{"formula": "copper vanadium oxide Cu3VO4", "sg": "#121", "case": "electrons", "xc": "HSE06 + spin-orbit coupling", "900 K Seebeck coefficient when doped to 1e+18 carriers per cubic centimeter [uV/K]": -711, "900 K Seebeck coefficient when doped to 1e+19 carriers per cubic centimeter [uV/K]": -514, "900 K Seebeck coefficient when doped to 1e+20 carriers per cubic centimeter [uV/K]": -326, "900 K Seebeck coefficient when doped to 1e+21 carriers per cubic centimeter [uV/K]": -179}